First-principles data

[DFT-r2SCAN] Ir₂ThB₂ in Fddd: enthalpy of formation = -0.81 eV atom⁻¹
[r2SCAN+rVV10] Cu₄KSe₄ in Fm-3: net magnetization = 0.00 μB per atom
[PET-OMat-S+D3(BJ) (machine-learned potential)] BiSbS₃ in R3m, sheet, 2 layers: energy of cleavage = 0.32 J m-2
[r2SCAN+U] MoRhF₆ in R-3: volume = 12.8 Å^3/atom
[DFT-r2SCAN] NaKSO₄ in P3m1: mass per unit volume = 2.73 g/cm^3, ΔE vs. competing phases = 15 meV per atom, cohesive energy Ec = 4.30 eV atom⁻¹
[DFT-r2SCAN] Ti2ZnB2 in P-6m2: mass per unit volume = 5.09 g/cm^3, ΔE vs. competing phases = 107 meV per atom, cohesive energy Ec = 5.32 eV atom⁻¹, density of states at the Fermi level = 0.52 per eV per atom
[DFT-PBEsol] rock salt YS, +2% uniaxial strain along [110], other dimensions held: min. optical phonon freq. at Γ (imag. as negative) = 281.2 cm^-1, electron-phonon coupling parameter = 0.657, electron mean free path at 300 K = 4.599 nm
[DFT-PBEsol] dhcp Au: bulk modulus K = 174 GPa [measured: Au (Fm-3m): bulk modulus 171 GPa]
[DFT-PBEsol] Mo₃W in P2/m (remark: without LO-TO splitting): highest optical phonon frequency at Γ = 265 cm^-1
[DFT-HSE06] Li₁₁P₂S₉Cl₃ in P1: theoretical smallest valence-to-conduction band separation at the same k-point = 3.43 eV
[DFT-r2SCAN] ThHg2 in P63/mmc: mass per unit volume = 13.55 g/cm^3, ΔE vs. competing phases = -57 meV per atom, cohesive energy Ec = 2.65 eV atom⁻¹, density of states at the Fermi level = 0.26 per eV per atom
[r2SCAN+D4] Nb2O4BrF in Cm: mass per unit volume = 4.55 g/cm^3